DFT results

In$_{7}$As$_{4}$Sb$_{3}$ [R3]; hybrid DFT (HSE06); unit cell volume (hexagonal axes, 42 atoms): 1304 Å³
Ca$_{2}$Ag$_{2}$SeTeF$_{2}$ [P4mm]; PET-MAD-S 1.6 (machine-learned potential); conventional cell volume: 157.7 Å³; number of formula units Z: 1
LuPd$_{2}$Ag [C2/m]; PET-OMat-S (machine-learned potential); conventional cell volume (Z = 2): 140.5 Å³; volume per atom: 17.56 Å³
Li$_{3}$Mn$_{4}$PaO$_{12}$ [Im-3]; r2SCAN+U; volume of the conventional unit cell (40 atoms): 375.6 Å³
CdCuO$_{2}$ [R3m]; DFT-PBE; unit cell volume (hexagonal axes, 12 atoms): 170.1 Å³
Gd$_{2}$Co$_{3}$Si$_{5}$ [Ibam]; PBE+U; cell volume: 604.4 Å³; number of formula units Z: 4
CaVP$_{2}$Se$_{6}$ [P2/c]; r2SCAN+rVV10; unit cell volume: 495.0 Å³; number of atoms in the cell: 20; volume per atom: 24.75 Å³
A15 Fe; SevenNet-l3i5 (machine-learned potential); cell volume V: 91.94 Å³; number of atoms in the cell: 8